Simulation summary

| Compound | Symmetry | Case | Method | Remark | Result | experiment |
|---|---|---|---|---|---|---|
| RaCaBr4 | P2/c | - | r2SCAN+rVV10 | - | valence-band separation Ev1 − Ev2 0.00 eV | - |
| V6IrSi | Pm-3 | - | r²SCAN | - | calculated electronic band gap 0.00 eV | - |
| Na2Mn(SeO4)2·2H2O | P21/c | - | r2SCAN+U | - | density of states effective mass for electrons 0.54 mₑ; effective density of states at the conduction band edge at 300 K 1e+19 cm^-3; splitting between the lowest CB and the next like-spin CB 0.58 eV; hole density-of-states effective mass 16 mₑ; effective density of states at the valence band edge at 300 K 1.6e+21 cm^-3; splitting between the top valence band and the next same-spin band 0.00 eV | - |
| Sr2ZrTe4 | Pbam | - | r2SCAN+rVV10 | - | E_hull 88 meV per atom; cohesive energy 4.37 eV atom⁻¹; crystal density 5.28 g/cm3; DFT+SOC formation energy -1.523 eV atom⁻¹ | - |
| ScZrIn2 | P4/mmm | - | r²SCAN | - | partial DOS of Sc 3d states at EF per eV and Sc atom 0.77; partial DOS of Zr 4d states at EF per eV and Zr atom 0.97; partial DOS of In 5s states at EF per eV and In atom 0.022; partial DOS of In 5p states at EF per eV and In atom 0.18 | - |
| Mg2Rh2Ge | P4/mbm | - | r²SCAN | - | heat of formation -0.58 eV atom⁻¹ | - |
| CsKHfSe3 | C2/c | - | r2SCAN+rVV10 | - | hole effective mass at 18° from [10−1] 0.61 mₑ; hole effective mass at 14° from [101] 1.3 mₑ | - |
| BaGeV2O8 | P-3 | - | r²SCAN | - | K0 39 GPa | - |
| InNb6O5(BO3)2 | P-3m1 | - | r²SCAN | - | shear modulus 31 GPa; E 81 GPa | - |
| Co2Ni2Cu3 | Imm2 | - | GGA-PBEsol | - | electronic density of states near the Fermi level (within about 0.2 eV) 1.068 states/eV per atom; spin polarisation in the vicinity of the Fermi level -66.42 %; highest spin moment of any atom 1.666 μB | - |
| Cu3SnS4 | P-43m | - | r²SCAN | - | shortest Cu–S distance 2.28 Å; shortest Sn–S distance 2.44 Å | - |
| Mg3Zn5S7Se | P3m1 | - | GGA-PBEsol | - | average electron effective mass 0.19 mₑ | - |
| RhCo3Ni | Imm2 | - | GGA-PBEsol | - | electronic density of states near the Fermi level (within about 0.4 eV) 1.333 states/eV per atom; highest spin moment of any atom 1.672 μB | - |
| Co5Al4Si | P4/mmm | - | r²SCAN | - | shear modulus 119 GPa; E 298 GPa; Poisson's ratio 0.25; crystal density 6.42 g/cm3; bulk modulus (K) 201 GPa; A^U 0.54 | - |
| MgHgSe2 | I-42d | uniaxial strain ∥ [001]: -2% | HSE | - | V/N 27.7 A^3/atom | - |
| film of TiN(001) on YAlO3(100) | - | - | r2SCAN+rVV10 | this method failed a lab check: a work of adhesion's change between two substrates | ideal work of separation 1.38 J/m²; Wad (capped at 2γ_metal) 1.38 J/m²; Young–Dupré contact angle 103 ° | - |
| 1L-α-In2Se3 (octahedral In down)/Ru(0001) interface | - | - | r2SCAN+rVV10 with HSE06 band edges | this method failed a lab check: a barrier's change between two contacts, against spectra | Ec − EF at the interface -0.319 eV; EF − Ev at the interface 1.857 eV | - |
| magnesium aluminate spinel | - | uniaxial strain ∥ [110]: -1% | HSE06+BSE | - | BSE refractive index at 589 nm 1.775 | unstrained MgAl2O4 (spinel, Fd-3m): refractive index 1.719 (at 589 nm, natural mineral) |
| Zr2WAg | P4/mmm | - | GGA-PBEsol | - | heat of formation -0.02 eV atom⁻¹ | - |
| SrIrF6 | R-3 | - | r2SCAN and HSE06 | - | total (electronic + ionic) dielectric constant 5.1 | - |
| La2Cr2O3Se2 | I4/mmm | constrained to the La2Cr2O3S2 lattice | r²SCAN | - | lowest optical-branch frequency at the BZ center (negative for an imaginary mode) 73.49 cm⁻¹ | - |
| Hf4C2AsSe | P-6m2 | biaxial ε∥ = -0.75%, (0001) plane | r²SCAN | - | V/N 15.6 A^3/atom | - |
| K2EuI4 | Pbam | - | r2SCAN+rVV10 | - | Bader partial charge averaged over K sites 0.84 e; Bader partial charge averaged over Eu sites 1.48 e; Bader partial charge averaged over I sites -0.79 e | - |
| wolframite indium tantalate | - | temp. 300 K | r²SCAN | - | ω at 50% κph accumulation 68 cm⁻¹; ω at 90% κph accumulation 204 cm⁻¹ | - |